Simulation summary

IrSm3O7 (space group P2_12_12_1, no. 19) | r2SCAN (remark: 4f moments left out) | largest atom-resolved magnetic moment 0.79 μB | magnetization 0.00 T | energy of the lowest non-ferromagnetic order relative to the ferromagnetic state -4 meV per magnetic atom
BaY2CoO5 (space group Immm) | r²SCAN+U | largest atom-resolved magnetic moment 2.45 μB | magnetization 0.00 T | energy of the lowest non-ferromagnetic order relative to the ferromagnetic state -58 meV per magnetic atom
Ti4NbTe8 (space group C2/m) | r2SCAN (remark: the magnetic order is undecided) | largest atom-resolved magnetic moment 1.00 μB | magnetization 0.10 T | absolute DOS spin polarization at EF 61 % | energy of the lowest non-ferromagnetic order relative to the ferromagnetic state 3 meV per magnetic atom
In2NiSe4 (space group P-3m1, no. 164) | r²SCAN+rVV10 | largest atom-resolved magnetic moment 1.36 μB | magnetization 0.00 T | energy of the lowest non-ferromagnetic order relative to the ferromagnetic state -59 meV per magnetic atom
ReMn2B (space group Cmcm) | r2SCAN | largest atom-resolved magnetic moment 2.56 μB | magnetization 0.00 T | absolute DOS spin polarization at EF 0.00 % | energy of the lowest non-ferromagnetic order relative to the ferromagnetic state -156 meV per magnetic atom
Cs18O4Te3 (space group P21/m) | r²SCAN+rVV10 (remark: the magnetic order is undecided) | largest atom-resolved magnetic moment 0.03 μB | magnetization 0.02 T | absolute DOS spin polarization at EF 17 %
AlMn6Si (space group P4/mmm, no. 123) | r2SCAN | largest atom-resolved magnetic moment 3.55 μB | magnetization 0.35 T | absolute DOS spin polarization at EF 77 % | energy of the lowest non-ferromagnetic order relative to the ferromagnetic state -195 meV per magnetic atom
Pt3NiO6 (space group Cmmm, no. 65) | r²SCAN+U | largest atom-resolved magnetic moment 1.73 μB | magnetization 0.00 T | energy of the lowest non-ferromagnetic order relative to the ferromagnetic state -4 meV per magnetic atom